DFT results

Task: estimate the r2SCAN+rVV10 result for P213 ZrOS(110) on P21/c LaTaO4(100).
Answer: work of separation W_sep 1.69 J m-2, closest atomic contact across the interface 2.20 angstrom and potential step due to the interface dipole 2.23 eV

Task: estimate the r2SCAN+rVV10 result for CoAsS(010) deposited on GaP(100).
Answer: work of separation W_sep 1.10 J m-2, closest atomic contact across the interface 2.44 angstrom and potential step due to the interface dipole 0.488 eV

Q: What does r2SCAN+rVV10 give for RbH(100) deposited on ZnTe(100)?
A: The work of separation W_sep is 0.712 J m-2, the closest atomic contact across the interface is 1.68 angstrom and the potential step due to the interface dipole is -2.69 eV.

Task: estimate the r2SCAN+rVV10 result for LaCuO3(01-12) deposited on hexagonal GaN(11-20) (remark: this method failed a lab check: work of separation).
Answer: work of separation W_sep 2.82 J m-2